First-principles data

HSEsol gives Ag3CrH6 in C2/m a conventional cell volume of 190.5 Å³ and a number of formula units Z of 2.
DFT (r2SCAN) gives CsMoO2(NO3)3 in C2 a volume of the unit cell (64 atoms) of 997.8 Å³.
DFT (r2SCAN) predicts that CsNb(PO4)2 in C2/c has a volume of the unit cell (48 atoms) of 813.6 Å³.
DFT (r2SCAN) predicts that Mn2AlCr3Se8 in R-3m has a conventional cell volume (hexagonal axes, Z = 3) of 910.6 Å³.
DFT (r2SCAN) predicts that Er6C3Te2 in C2/m has a volume of the conventional unit cell of 494.3 Å³ and a number of formula units Z of 2.
r2SCAN+U gives ZrV2F8 in C2/m a unit cell volume (22 atoms) of 291.7 Å³.
HISS gives YSc3In2N6 in P3m1 a cell volume V of 145.0 Å³, a number of atoms in the cell of 12 and a volume per atom of 12.09 Å³.
GFN1-xTB (tight binding) predicts that PbSi3CGe3 in P3m1 has a volume of the conventional unit cell (Z = 1) of 172.9 Å³.